Calculated properties

At the r2SCAN level, LaCrTeO6 (P-31m) (remark: another spin order may be lower) shows a net moment per formula unit of 2.30 μB.

At the r2SCAN level, Y$_2$ZnSe (No. 63) shows a magnetic moment of 0.00 μB per formula unit.

At the r2SCAN level, Cu$_6$ZnGe (No. 187) shows a total magnetic moment per formula unit of 0.00 μB.

According to r2SCAN, Cu$_4$Hg$_2$Zn (No. 148) has a net moment of 0.00 μB per formula unit.